Calculated properties

RhLaPO (P4/nmm, No. 129) / HSE06 / sizes of the largest moments within atomic spheres (Rh): 0.33 μB
CuCoLaSi2 (I-4m2, No. 119) / r²SCAN / calculated band gap: 0.0 eV
Ca6SeS5 (C2/m), at 300 K / r²SCAN / frequency below which heat is carried (50%): 75 cm-1 / frequency below which heat is carried (90%): 184 cm-1
SnAlCaH (P3m1, No. 156) / r2SCAN shifted to the HSE06 gap / refractive index at long wavelengths: 3.60 / electronic permittivity: 12.9 / refractive index at 589 nm: 4.88 / birefringence at long wavelengths: 0.449 / birefringence at 589 nm: 0.919 / onset of direct absorption at 1 per μm: 1.66 eV
Hf2CO (I41/amd) / LAK / formation energy: -1.8 eV per atom
Al4Fe2Sc (I4/mmm, No. 139), Zn_Al center, 1/16 substitution / HSEsol / density of states within about 0.4 eV of the Fermi level: 0.364 states/eV per atom / spin polarisation near the Fermi level: -17.38 % / net spin moment of the cell: 19.82 μB / largest spin moment on one atom: 2.838 μB
Pd2Co (Immm, No. 71), (0 0 1) surface plane, thickness t = 12.1 Å / PBEsol+SOC / work function: 4.7 eV
Ca2S2O7 (P-1, No. 2), mobile holes (h⁺) / r2SCAN + SOC (remark: The holes are so heavy that they may hop rather than move in bands, which the calculation assumes) / Seebeck coefficient at 600 K (doping 1e+18 per cm³): 756 μV/K / Seebeck coefficient at 600 K (doping 1e+19 per cm³): 558 μV/K / Seebeck coefficient at 600 K (doping 1e+20 per cm³): 360 μV/K / Seebeck coefficient at 600 K (doping 1e+21 per cm³): 162 μV/K